| crystal | symmetry | system | theory | electron mobility calculated with full electron–phonon matrix elements [cm2/V·s] |
|---|---|---|---|---|
| LiO2Sc | R-3m | carriers: electrons | full matrix elements in PBEsol, on HSE06's bands | 46 |
| ordered Cd0.5Zn0.5S | P-4m2 | - | full matrix elements in PBEsol, on HSE06's bands | 400 |
| chalcopyrite As2MgSn | I-42d | - | full matrix elements in PBEsol, on HSE06's bands | 3700 |